{"compound": "Cu3TaS4", "space_group": "I-42m", "method": "PET-MAD-S 1.6 (machine-learned potential)", "unit cell volume (16 atoms) [Å³]": 298.2}
{"compound": "PaIO6", "space_group": "R-3", "method": "r²SCAN", "unit cell volume (hexagonal axes) [Å³]": 364.8, "number of formula units Z": 3, "volume per atom [Å³]": 15.20}